Simulation summary

crystal; symmetry; theory; energy at which direct absorption first reaches 10 per micrometre [eV]; optical absorption coefficient for vertical transitions at a wavelength of 589 nm [per μm]; photovoltaic efficiency limit of a 0.5 μm film from direct optical transitions [%]
SrLa2O4; Fd-3m; r2SCAN shifted to the HSE06 gap; 5.60; 0.00; 0.0